Calculated properties

hexagonal barium gold silicide BaAuSi [P-6m2, hexagonal], pair: Au Si
functional: a learned potential, in random cells that it relaxed and DFT didn't
chemical ordering energy from an ML potential on its own optimized structures, without DFT reoptimization: 10 meV atom⁻¹